At the r2SCAN level, CuSbF7 (Imma) shows a one-dimensional rms displacement of Cu atoms at 0 K of 0.045 Å, a one-dimensional rms displacement of Sb atoms at 0 K of 0.042 Å and a one-dimensional rms displacement of F atoms at 0 K of 0.075 Å.
At the r2SCAN+U level, fluorite-type cobalt fluoride shows a one-dimensional rms displacement of Co atoms at 0 K of 0.041 Å and a one-dimensional rms displacement of F atoms at 0 K of 0.060 Å.
At the r2SCAN+U level, ZnGaCrO4 (Imma) shows a one-dimensional rms displacement of Zn atoms at 0 K of 0.039 Å, a one-dimensional rms displacement of Ga atoms at 0 K of 0.035 Å, a one-dimensional rms displacement of Cr atoms at 0 K of 0.035 Å and a one-dimensional rms displacement of O atoms at 0 K of 0.050 Å.
According to r2SCAN, Mg4AgZn (I422) has a one-dimensional rms displacement of Mg atoms at 0 K of 0.066 Å, a one-dimensional rms displacement of Ag atoms at 0 K of 0.043 Å and a one-dimensional rms displacement of Zn atoms at 0 K of 0.049 Å.
At the r2SCAN level, LaTiSbO6 (P312) shows a one-dimensional rms displacement of La atoms at 0 K of 0.037 Å, a one-dimensional rms displacement of Ti atoms at 0 K of 0.041 Å, a one-dimensional rms displacement of Sb atoms at 0 K of 0.031 Å and a one-dimensional rms displacement of O atoms at 0 K of 0.057 Å.
According to r2SCAN, BaCuTe2O7 (Ama2) has a one-dimensional rms displacement of Ba atoms at 0 K of 0.037 Å, a one-dimensional rms displacement of Cu atoms at 0 K of 0.040 Å, a one-dimensional rms displacement of Te atoms at 0 K of 0.031 Å and a one-dimensional rms displacement of O atoms at 0 K of 0.057 Å.
According to r2SCAN, Na2PtTeO6 (P-31c) has a one-dimensional rms displacement of Na atoms at 0 K of 0.062 Å, a one-dimensional rms displacement of Pt atoms at 0 K of 0.027 Å, a one-dimensional rms displacement of Te atoms at 0 K of 0.029 Å and a one-dimensional rms displacement of O atoms at 0 K of 0.054 Å.
According to r2SCAN+rVV10, gypsum (CaSO4·2H2O) has a one-dimensional rms displacement of Ca atoms at 0 K of 0.050 Å, a one-dimensional rms displacement of H atoms at 0 K of 0.147 Å, a one-dimensional rms displacement of S atoms at 0 K of 0.044 Å and a one-dimensional rms displacement of O atoms at 0 K of 0.069 Å.
According to r2SCAN, BaLa2ZnS5 (I4/mcm) has a one-dimensional rms displacement of Ba atoms at 0 K of 0.043 Å, a one-dimensional rms displacement of La atoms at 0 K of 0.036 Å, a one-dimensional rms displacement of Zn atoms at 0 K of 0.045 Å and a one-dimensional rms displacement of S atoms at 0 K of 0.056 Å.
At the r2SCAN level, TbNi4Si (Cmmm) shows a one-dimensional rms displacement of Tb atoms at 0 K of 0.033 Å, a one-dimensional rms displacement of Ni atoms at 0 K of 0.041 Å and a one-dimensional rms displacement of Si atoms at 0 K of 0.047 Å.
According to r2SCAN+U, ordered Ba0.5Ca0.5Fe2O4 (P-31m) has a one-dimensional rms displacement of Ba atoms at 0 K of 0.042 Å, a one-dimensional rms displacement of Ca atoms at 0 K of 0.047 Å, a one-dimensional rms displacement of Fe atoms at 0 K of 0.040 Å and a one-dimensional rms displacement of O atoms at 0 K of 0.063 Å.
According to r2SCAN+rVV10, nickel phosphorus triselenide (NiPSe3) (C2/m) has a one-dimensional rms displacement of Ni atoms at 0 K of 0.047 Å, a one-dimensional rms displacement of P atoms at 0 K of 0.046 Å and a one-dimensional rms displacement of Se atoms at 0 K of 0.043 Å.
According to r2SCAN, BaPb2IF5 (P4/nmm) has a one-dimensional rms displacement of Ba atoms at 0 K of 0.042 Å, a one-dimensional rms displacement of Pb atoms at 0 K of 0.036 Å, a one-dimensional rms displacement of I atoms at 0 K of 0.049 Å and a one-dimensional rms displacement of F atoms at 0 K of 0.070 Å.
At the r2SCAN+U level, MgMnF6 (R-3) shows a one-dimensional rms displacement of Mg atoms at 0 K of 0.051 Å, a one-dimensional rms displacement of Mn atoms at 0 K of 0.037 Å and a one-dimensional rms displacement of F atoms at 0 K of 0.062 Å.
According to r2SCAN, 2H-copper gallium oxide has a one-dimensional rms displacement of Cu atoms at 0 K of 0.047 Å, a one-dimensional rms displacement of Ga atoms at 0 K of 0.035 Å and a one-dimensional rms displacement of O atoms at 0 K of 0.050 Å.
According to r2SCAN, K3Ca2RuO6 (C2/m) has a one-dimensional rms displacement of K atoms at 0 K of 0.056 Å, a one-dimensional rms displacement of Ca atoms at 0 K of 0.045 Å, a one-dimensional rms displacement of Ru atoms at 0 K of 0.031 Å and a one-dimensional rms displacement of O atoms at 0 K of 0.056 Å.